DFT results

S impurity on the As site at the Pd(001)/GaAs(001) interface, 1.56×10¹⁴ cm⁻²
functional: HSE06
remark: an idealized interface; the same calculation in r2SCAN failed its lab check on Si and Ge
energy at the As site in bulk GaAs relative to the main interface site: 1.21 eV
energy on the As site in the fourth atomic layer of GaAs relative to the main interface site: 0.48 eV
solute energy relative to the main interface site (substituted for As, second atomic layer on the GaAs side): 0.00 eV

GeSi2O6 [C2]
functional: r2SCAN
calculated density: 3.21 g/cm^3
energy relative to the most stable decomposition products: 29 meV/atom
E_coh: 5.95 eV per atom

Na3Cd2Cl7 [Cmc2_1]
functional: r2SCAN
Cd–Cl nearest-neighbor distance: 2.57 Å
Na–Cl nearest-neighbor distance: 2.73 Å

CoPtSnO6 [P4_2nm]
functional: HSE06
calculated Eg: 0.78 eV

Nb14WIn [P4/mmm]
functional: r2SCAN
11 component of the elastic stiffness tensor in Voigt notation: 255 GPa
12 component of the elastic stiffness tensor in Voigt notation: 136 GPa
13 component of the elastic stiffness tensor in Voigt notation: 136 GPa
33 component of the elastic stiffness tensor in Voigt notation: 256 GPa
44 component of the elastic stiffness tensor in Voigt notation: 22.3 GPa
66 component of the elastic stiffness tensor in Voigt notation: 21.6 GPa

Ti2Ge3Si [C2221]
functional: r2SCAN
root-mean-square displacement of silicon atoms along a at 298 K: 0.079 Å
u_rms(Si) along b at 298 K: 0.086 Å
rms thermal displacement of Si atoms parallel to c at 298 K: 0.068 Å

Rb2BaO2 [P-3m1]
functional: r²SCAN+rVV10
electron DOS effective mass: 0.44 m_0
effective conduction band density of states (300 K): 7.4e+18 cm^-3
ΔE to next CB: 2.77 eV
hole effective mass: 5.1 m_0
valence band DOS mass: 12 m_0
300 K effective density of valence-band states NV: 1e+21 cm^-3

Cd2SeS [I-42d]
functional: r²SCAN+rVV10
rms thermal displacement of Cd atoms parallel to c at 298 K: 0.141 Å
rms thermal displacement of Cd atoms normal to the c axis at 298 K: 0.143 Å
rms thermal displacement of Se atoms parallel to c at 298 K: 0.126 Å
rms thermal displacement of Se atoms normal to the c axis at 298 K: 0.126 Å
rms thermal displacement of S atoms parallel to c at 298 K: 0.121 Å
rms thermal displacement of S atoms normal to the c axis at 298 K: 0.125 Å

BaZn2AgGe [I4mm]
functional: r2SCAN
ρ0λ along c: 17.76 10⁻¹⁶ Ω m²

Zn/BeTe(110) Schottky junction
functional: r2SCAN
interfacial energy: 0.45 J/m^2

zinc-blende SiC, oxygen-phosphorus pair (O_C–P_Si)
functional: r2SCAN
lowest total energy found for defects 3.61 Å apart minus that of the nearest pair in the +3 charge state: -0.84 eV

MgNiFe4O8 [C2/m]
functional: r²SCAN+U
Mg-projected mean phonon frequency: 347 1/cm
Ni-projected mean phonon frequency: 233 1/cm
Fe-projected mean phonon frequency: 260 1/cm
O-projected mean phonon frequency: 448 1/cm